Calculated properties

r2SCAN meta-GGA run on LiMoN2 [R3m, no. 160] finished: ⁷Li NQR frequency = 0.019 MHz, ⁷Li quadrupolar coupling constant = 0.037 MHz
r2SCAN meta-GGA run on Li5Mg2N3 [R3m, no. 160] finished: ⁷Li NQR frequency = 0.386 MHz, ⁷Li quadrupolar coupling constant = 0.771 MHz